| Formula | Symmetry | Case | Functional | Result |
|---|---|---|---|---|
| Al₂MnV | - | film, in (110) orientation,, about 12 Å thick, with silicon in place of the outermost aluminum | PBEsol+DMFT | electronic heat capacity coefficient 10.152 mJ/(mol K²) |
| AlRhZrMg | F-43m | - | r²SCAN | heat capacity at constant volume (50 K) 18.8 J/(mol K); heat capacity at constant volume (100 K) 50.8 J/(mol K); heat capacity at constant volume (200 K) 80.8 J/(mol K); heat capacity at constant volume (298 K) 90.4 J/(mol K); heat capacity at constant volume (600 K) 97.2 J/(mol K); heat capacity at constant volume (1000 K) 98.8 J/(mol K) |
| TaGa₅La₃O₁₄ | P321 | - | r²SCAN | energy above the hull (EAH) 71 meV/atom; energy of cohesion 5.95 eV per atom; electronic density of states at the Fermi level N(EF) 0.15 per eV per atom; band-structure Sommerfeld coefficient γ_band 8.3 mJ/(mol K²); ρ_calc 6.32 g/cm3; formation energy per atom including spin-orbit coupling -2.745 eV per atom |
| PbCa₃H₂ | Cmcm | - | r²SCAN | heat capacity at constant volume (50 K) 41.4 J/(mol K); heat capacity at constant volume (100 K) 73.2 J/(mol K); heat capacity at constant volume (200 K) 93.6 J/(mol K); heat capacity at constant volume (298 K) 106.2 J/(mol K); heat capacity at constant volume (600 K) 130.8 J/(mol K); heat capacity at constant volume (1000 K) 141.6 J/(mol K) |
| RuAl7 | P4/mmm | - | PET-OMAD-S (machine-learned potential) | lowest optical-branch frequency at the BZ center (negative for an imaginary mode) 89.65 1/cm; mean coefficient of linear thermal expansion at T = 300 K 16.38 ppm/°C; average Grüneisen parameter at 300 K 2.040; heat capacity Cp at 300 K 185.76 J/(mol K); entropy (298.15 K) 217.44 J/(mol K) |
| Sn₃NiSc | Cmmm | - | r²SCAN | energy above the hull (EAH) 115 meV/atom; energy of cohesion 3.97 eV per atom; electronic density of states at the Fermi level N(EF) 0.32 per eV per atom; band-structure Sommerfeld coefficient γ_band 3.75 mJ/(mol K²); ρ_calc 6.88 g/cm3; formation energy per atom including spin-orbit coupling -0.273 eV per atom |
| BiSbAs | C2/m | - | r2SCAN+rVV10 | energy above the hull (EAH) 37 meV/atom; energy of cohesion 2.79 eV per atom; electronic density of states at the Fermi level N(EF) 0.11 per eV per atom; band-structure Sommerfeld coefficient γ_band 0.78 mJ/(mol K²); ρ_calc 7.59 g/cm3; formation energy per atom including spin-orbit coupling 0.025 eV per atom |
| MoV₅ | C2/m | - | PBEsol+DMFT | electronic heat capacity coefficient 27.348 mJ/(mol K²) |